formula & symmetry & method & result \\
\hline
cubic VIrGe & F4̄3m & PBEsol & wavenumber of the lowest-lying optical phonon at the Brillouin zone centre (negative if imaginary) 217.6 cm^-1; optical anisotropy Δn (n_e − n_o) 0.000 \\
rhombohedral Zn₂Ga₂O₅ & R3m & r2SCAN & Zn 3d PDOS per atom integrated over occupied states 9.9; occupied Zn 3d band centre relative to the VBM -4.25 eV; Ga 4s PDOS per atom integrated over occupied states 0.5; occupied Ga 4s band centre relative to the VBM -6.23 eV; Ga 4p PDOS per atom integrated over occupied states 0.7; occupied Ga 4p band centre relative to the VBM -4.22 eV \\